Formula; Symmetry; Functional; Remark; Magnetic moment per formula unit [μB]
monoclinic ScBi3Ru2O9; C2/m; hybrid DFT (HSE06); another spin order may be lower; 2.07
cubic KLi2Sb; Fm-3m; hybrid DFT (HSE06); -; 0.00
3R-CuInO2; -; vdW-DF-cx; -; 0.00
monoclinic Hf10CuC8S4; P2/m; DFT (r2SCAN); -; 0.00
trigonal CaRhPtO6; P312; optB88-vdW; another spin order may be lower; 2.90
CaZrGe2O7; C2/c; DFT (r2SCAN); -; 0.00
rhombohedral MgBeTeS; R3m; r2SCAN+rVV10; -; 0.00
monoclinic V2CuAu3; Pm; vdW-DF2; another spin order may be lower; 3.56